Computed values

formula; symmetry; functional; result
Mn(HF2)F3; C2/c; r²SCAN+U+rVV10; "m_h* (10° from a*) 4.2 m₀; b-axis hole effective mass 7.1 m₀; hole effective mass at 10° from the c axis 24 m₀"
Cs2ZrSb2; #72; r²SCAN+rVV10; "hole effective mass along the c axis 0.16 m₀; b-axis hole effective mass 0.94 m₀; hole effective mass along a 3.0 m₀"
orthorhombic copper(II) tantalate; -; r²SCAN; "hole effective mass along the c axis 2.5 m₀; hole effective mass along a 4.6 m₀; b-axis hole effective mass 8.3 m₀"
Ba2BiIrO6; #2; r²SCAN; "hole mass m_h at 24° off the b-axis 1.8 m₀; hole effective mass at 31° from the c* axis 4.5 m₀; m_h* (2° from a*) 23 m₀"
C12H9NO3S2; P-1; r²SCAN+rVV10; "hole effective mass at 6° from the normal to the ac plane 12 m₀; hole effective mass at 6° from the c axis 48 m₀"
Ba6Y2Al4O15; #13; r²SCAN; "hole effective mass at 3° from the c axis 2.8 m₀; m_h* (3° from a*) 4.5 m₀; b-axis hole effective mass 18 m₀"
Rb3Cu2MgCl9; #164; r²SCAN; "hole effective mass in the ab plane 1.8 m₀; hole effective mass along the c axis 1.4 m₀"
CdBeS2; #122; r²SCAN; "hole effective mass in the ab plane 0.93 m₀; hole effective mass along the c axis 0.77 m₀"
BaGeRuO6; #149; r²SCAN; "hole effective mass in the ab plane 4.3 m₀; hole effective mass along the c axis 8.5 m₀"
Tl2BaUCl8; #47; r²SCAN+rVV10; "hole effective mass along a 2.0 m₀; b-axis hole effective mass 3.6 m₀; hole effective mass along the c axis 5.7 m₀"
CaFeInO4; Cmcm; r²SCAN+U; "hole effective mass along a 0.83 m₀; b-axis hole effective mass 3.6 m₀"
Zr2O(AsO4)2; Cmce; r²SCAN; "b-axis hole effective mass 2.9 m₀; hole effective mass along a 3.0 m₀; hole effective mass along the c axis 12 m₀"
TlBa2PuO6; #12; r²SCAN; "b-axis hole effective mass 1.5 m₀; m_h* (18° from a*) 1.9 m₀; hole effective mass at 18° from the c axis 7.8 m₀"
LaGaO3; Imma; r²SCAN; "hole effective mass along a 1.3 m₀; hole effective mass along the c axis 1.9 m₀; b-axis hole effective mass 2.1 m₀"
K5TcO4Cl2; #38; r²SCAN; b-axis hole effective mass 30 m₀
C20H14O2; #2; r²SCAN+rVV10; "hole effective mass at 8° from [110] 4.8 m₀; hole effective mass at 9° from the c* axis 9.2 m₀; hole effective mass at 11° from [1−10] 27 m₀"